First-principles data

formula  space group  functional  result
Zr2NiAl2  C2/c  DFT-r2SCAN  EFG Vzz (Zr) 3.19 ×10²¹ V/m²; η of the EFG at Zr 0.72; size of the Zr NMR quadrupolar coupling CQ 13.6 MHz; highest nuclear quadrupole resonance frequency of zirconium 3.76 MHz; EFG Vzz (Ni) -3.21 ×10²¹ V/m²; η of the EFG at Ni 0.05
zinc cobalt rhodium oxide (ZnCoRhO4)  Imma  r²SCAN+U  EFG Vzz (Zn) 0.93 ×10²¹ V/m²; η of the EFG at Zn 0.01; size of the Zn NMR quadrupolar coupling CQ 2.76 MHz; highest nuclear quadrupole resonance frequency of zinc 0.827 MHz; EFG Vzz (Co) -1.79 ×10²¹ V/m²; η of the EFG at Co 0.37
calcium silver silicide (Ca2Ag2Si)  Immm  DFT-r2SCAN  EFG Vzz (Si) 1.19 ×10²¹ V/m²; η of the EFG at Si 0.94
Nb-Pt-Ga compound NbPt8Ga2  C2/m  DFT-r2SCAN  EFG Vzz (Nb) -2.77 ×10²¹ V/m²; η of the EFG at Nb 0.57; size of the Nb NMR quadrupolar coupling CQ 21.5 MHz; highest nuclear quadrupole resonance frequency of niobium 3.48 MHz; EFG Vzz (Ga) 4.91 ×10²¹ V/m²; η of the EFG at Ga 0.62
Cs2CdH4  Pnma  DFT-r2SCAN  EFG Vzz (Cd) 1.71 ×10²¹ V/m²; η of the EFG at Cd 0.37
scandium cobalt antimonide (Sc12Co6Sb)  Im-3  DFT-r2SCAN  EFG Vzz (Sc) -2.53 ×10²¹ V/m²; η of the EFG at Sc 0.19; size of the Sc NMR quadrupolar coupling CQ 13.4 MHz; highest nuclear quadrupole resonance frequency of scandium 2.87 MHz; EFG Vzz (Co) 5.98 ×10²¹ V/m²; η of the EFG at Co 0.72
yttrium iridium copper phosphide (Y2Ir4CuP3)  P-4m2  DFT-r2SCAN  EFG Vzz (Y) 2.40 ×10²¹ V/m²; η of the EFG at Y 0.76; EFG Vzz (Cu) -1.01 ×10²¹ V/m²; η of the EFG at Cu 0.00; size of the Cu NMR quadrupolar coupling CQ 5.39 MHz; highest nuclear quadrupole resonance frequency of copper 2.69 MHz
Pd-Pt-Ga compound PdPt2Ga2  C2/m  DFT-r2SCAN  EFG Vzz (Pd) 4.66 ×10²¹ V/m²; size of the Pd NMR quadrupolar coupling CQ 74.4 MHz; highest nuclear quadrupole resonance frequency of palladium 22.2 MHz; EFG Vzz (Ga) -4.59 ×10²¹ V/m²; η of the EFG at Ga 0.82
Zr2MnCoIr2Al2  P-4m2  DFT-r2SCAN  EFG Vzz (Al) -0.39 ×10²¹ V/m²; η of the EFG at Al 0.23; size of the Al NMR quadrupolar coupling CQ 1.37 MHz; highest nuclear quadrupole resonance frequency of aluminum 0.407 MHz
sodium thallium neptunium bromide (Na2TlNpBr6)  R3  r²SCAN+U  EFG Vzz (Tl) 4.46 ×10²¹ V/m²; η of the EFG at Tl 0.00
Ta4ZnSiC2  P-6m2  DFT-r2SCAN  EFG Vzz (C) 0.05 ×10²¹ V/m²; η of the EFG at C 0.00
potassium thallium actinium bromide (KTl2AcBr6)  P2_1/c  r²SCAN+rVV10  EFG Vzz (K) 0.91 ×10²¹ V/m²; η of the EFG at K 0.15; size of the K NMR quadrupolar coupling CQ 1.33 MHz; highest nuclear quadrupole resonance frequency of potassium 0.667 MHz; EFG Vzz (Tl) 5.79 ×10²¹ V/m²; η of the EFG at Tl 0.62
Ca2Co2RhIr2B4  Fmmm  DFT-r2SCAN  EFG Vzz (Ca) -2.69 ×10²¹ V/m²; η of the EFG at Ca 0.69; size of the Ca NMR quadrupolar coupling CQ 2.66 MHz; highest nuclear quadrupole resonance frequency of calcium 0.541 MHz; EFG Vzz (Co) -3.06 ×10²¹ V/m²; η of the EFG at Co 0.93
Y3Pd3Al2  P63/mcm  DFT-r2SCAN  EFG Vzz (Y) 2.15 ×10²¹ V/m²; η of the EFG at Y 0.91; EFG Vzz (Pd) 12.9 ×10²¹ V/m²; η of the EFG at Pd 0.06; size of the Pd NMR quadrupolar coupling CQ 206 MHz; highest nuclear quadrupole resonance frequency of palladium 61.6 MHz
lanthanum cerium praseodymium nitride (LaCe3Pr2N6)  C2/m  DFT-r2SCAN  EFG Vzz (La) -6.07 ×10²¹ V/m²; η of the EFG at La 0.29; size of the La NMR quadrupolar coupling CQ 30.3 MHz; highest nuclear quadrupole resonance frequency of lanthanum 6.43 MHz
Li2YScAg2In2  P-4m2  DFT-r2SCAN  EFG Vzz (Li) 0.00 ×10²¹ V/m²; EFG Vzz (Y) -0.23 ×10²¹ V/m²; η of the EFG at Y 0.00; EFG Vzz (Sc) 0.23 ×10²¹ V/m²; η of the EFG at Sc 0.00; size of the Sc NMR quadrupolar coupling CQ 1.21 MHz
yttrium indium molybdenum oxide (YInMo2O8)  P-3m1  r²SCAN+U  EFG Vzz (Mo) 0.94 ×10²¹ V/m²; η of the EFG at Mo 0.00; size of the Mo NMR quadrupolar coupling CQ 0.497 MHz; highest nuclear quadrupole resonance frequency of molybdenum 0.149 MHz
wurtzite-derived Mg2SbN3  Cmc21  DFT-r2SCAN  EFG Vzz (Mg) 1.14 ×10²¹ V/m²; η of the EFG at Mg 0.67; size of the Mg NMR quadrupolar coupling CQ 5.47 MHz; highest nuclear quadrupole resonance frequency of magnesium 1.53 MHz; EFG Vzz (Sb) -16.1 ×10²¹ V/m²; η of the EFG at Sb 0.75
SrLaCuSbO6  Pc  r²SCAN+U  EFG Vzz (Sb) -7.96 ×10²¹ V/m²; η of the EFG at Sb 0.20; size of the Sb NMR quadrupolar coupling CQ 104 MHz; highest nuclear quadrupole resonance frequency of antimony 31.1 MHz
Ag4SiS4  C2  DFT-r2SCAN  EFG Vzz (Si) -1.01 ×10²¹ V/m²; η of the EFG at Si 0.29
Rh4AuZnGa2  P4/mmm  DFT-r2SCAN  EFG Vzz (Rh) -1.72 ×10²¹ V/m²; η of the EFG at Rh 0.39; EFG Vzz (Zn) -0.14 ×10²¹ V/m²; η of the EFG at Zn 0.00; size of the Zn NMR quadrupolar coupling CQ 0.408 MHz; highest nuclear quadrupole resonance frequency of zinc 0.122 MHz
Y8Si3AsTe3  R-3m  r²SCAN+rVV10  EFG Vzz (Si) 0.52 ×10²¹ V/m²; η of the EFG at Si 0.25; EFG Vzz (As) 0.97 ×10²¹ V/m²; η of the EFG at As 0.00; size of the As NMR quadrupolar coupling CQ 7.28 MHz; highest nuclear quadrupole resonance frequency of arsenic 3.64 MHz
platinum aluminum telluride (PtAlTe4)  C2/m  r²SCAN+rVV10  EFG Vzz (Al) 0.83 ×10²¹ V/m²; η of the EFG at Al 0.70; size of the Al NMR quadrupolar coupling CQ 2.95 MHz; highest nuclear quadrupole resonance frequency of aluminum 0.820 MHz
copper beryllium tin selenide (Cu2BeSnSe4)  I-4  DFT-r2SCAN  EFG Vzz (Be) 0.017 ×10²¹ V/m²; η of the EFG at Be 0.00; size of the Be NMR quadrupolar coupling CQ 0.022 MHz; highest nuclear quadrupole resonance frequency of beryllium 0.011 MHz; EFG Vzz (Sn) -1.89 ×10²¹ V/m²; η of the EFG at Sn 0.00
Zr-Co-Zn compound ZrCoZn3  P2_1/m  DFT-r2SCAN  EFG Vzz (Zr) 4.30 ×10²¹ V/m²; η of the EFG at Zr 0.41; size of the Zr NMR quadrupolar coupling CQ 18.3 MHz; highest nuclear quadrupole resonance frequency of zirconium 5.31 MHz; EFG Vzz (Co) 1.87 ×10²¹ V/m²; η of the EFG at Co 0.34
KGe3TaO9  P-6c2  DFT-r2SCAN  EFG Vzz (K) 1.77 ×10²¹ V/m²; η of the EFG at K 0.00; size of the K NMR quadrupolar coupling CQ 2.58 MHz; highest nuclear quadrupole resonance frequency of potassium 1.29 MHz; EFG Vzz (Ge) 4.85 ×10²¹ V/m²; η of the EFG at Ge 0.45
Cs5Ti2S6  C2/c  r²SCAN+rVV10  EFG Vzz (Ti) -2.58 ×10²¹ V/m²; η of the EFG at Ti 0.24; size of the Ti NMR quadrupolar coupling CQ 15.4 MHz; highest nuclear quadrupole resonance frequency of titanium 3.28 MHz
Y-Mg-Rh compound YMg5Rh  Cmcm  DFT-r2SCAN  EFG Vzz (Y) 8.03 ×10²¹ V/m²; η of the EFG at Y 0.54; EFG Vzz (Rh) 4.74 ×10²¹ V/m²; η of the EFG at Rh 0.99
barium zinc rhodium oxide (Ba2ZnRhO6)  Fm-3m  DFT-r2SCAN  EFG Vzz (Ba) 0.64 ×10²¹ V/m²; η of the EFG at Ba 0.00; size of the Ba NMR quadrupolar coupling CQ 3.64 MHz; highest nuclear quadrupole resonance frequency of barium 1.82 MHz; EFG Vzz (Zn) -0.058 ×10²¹ V/m²; η of the EFG at Zn 0.00
SmIr2Si2  I4/mmm  DFT-r2SCAN  EFG Vzz (Si) 0.88 ×10²¹ V/m²; η of the EFG at Si 0.00
barium cobalt germanide (BaCo2Ge2)  Fddd  DFT-r2SCAN  EFG Vzz (Ba) 8.12 ×10²¹ V/m²; η of the EFG at Ba 0.85; size of the Ba NMR quadrupolar coupling CQ 46.3 MHz; highest nuclear quadrupole resonance frequency of barium 25.8 MHz; EFG Vzz (Co) 3.27 ×10²¹ V/m²; η of the EFG at Co 0.89
Li4MnBr6F  F-43m  r²SCAN+U+rVV10  EFG Vzz (Li) -0.10 ×10²¹ V/m²; η of the EFG at Li 0.00; size of the Li NMR quadrupolar coupling CQ 0.099 MHz; highest nuclear quadrupole resonance frequency of lithium 0.050 MHz; EFG Vzz (Mn) 0.00 ×10²¹ V/m²; EFG Vzz (Br) 26.4 ×10²¹ V/m²